DFT-PBEsol gives monoclinic BiCaO$_{2}$Cl in P2$_{1}$/m a conventional cell volume (10 atoms) of 193.8 Å³ and a volume per atom of 19.38 Å³.
DFT-r2SCAN gives perovskite UKO$_{3}$ a conventional cell volume (5 atoms) of 79.70 Å³.